First-principles data

At the HSE06 hybrid DFT level, monoclinic SnHgCu2Te3Se [Cm, No. 8] shows a calculated band gap of 0.36 eV.

At the HSE06 hybrid DFT level, monoclinic ZnBiF5 [C2/c, No. 15] shows a calculated band gap of 5.64 eV.